formula  symmetry  theory  remark  E_f [eV atom⁻¹]
Sn2Ge  P4_32_12  r2SCAN  -  0.13
ordered CuS0.25Te0.75  P4mm  SevenNet-l3i5 (machine-learned potential)  doubtful: it includes the strain energy of another functional's geometry  -0.07
CsMg2Cd2As3  Pmmm  r2SCAN  -  -0.61
Mn5Si2  P4_12_12  r2SCAN  -  -0.24